With HSE06, we obtain for AgBi5S8 (F-43m, no. 216) a volume of the conventional unit cell of 1566 Å³ and a number of atoms in the cell of 56. Calculations on Ba3Zn11 (Immm) with PBEsol yield a unit-cell volume (Z = 2) of 582.6 Å³. Calculations on YSc4N5 (C2/m, no. 12) with PET-OMat-S (machine-learned potential) yield a volume of the conventional unit cell (Z = 2) of 243.8 Å³. With r2SCAN, we obtain for TbPd2PtSi (P4mm, no. 99) a conventional cell volume (5 atoms) of 88.50 Å³. With r2SCAN, we obtain for Pd2Cu (Immm, no. 71) a unit-cell volume of 83.40 Å³ and a number of atoms in the cell of 6. With PBE, we obtain for LiClO4 (lithium perchlorate) (F-43m, no. 216) a unit cell volume (Z = 4) of 399.1 Å³ and a volume per atom of 16.63 Å³. Calculations on Ti4Mn4Co4SnGe3 (P-43m, no. 215) with MACE-MPA-0 (machine-learned potential) yield a cell volume (16 atoms) of 207.5 Å³. With N12, we obtain for CaY2Au2AgIn3 (Imm2, no. 44) a unit cell volume (Z = 4) of 813.9 Å³. Calculations on CaSiF6 (calcium fluorosilicate) (Fm-3m, no. 225) with r2SCAN0 yield a unit-cell volume (Z = 4) of 480.6 Å³ and a volume per atom of 15.02 Å³. With PW91, we obtain for Mg2OsH6 (Fm-3m, no. 225) a unit cell volume (Z = 4) of 296.0 Å³. Calculations on WPd2 (Immm, no. 71) with EAM (force field) yield a unit cell volume of 96.53 Å³, a number of formula units Z of 2 and a volume per atom of 16.09 Å³. With HSE06, we obtain for LaBr3 (lanthanum bromide) (P6_3/mmc, no. 194) a unit cell volume (Z = 2) of 232.8 Å³.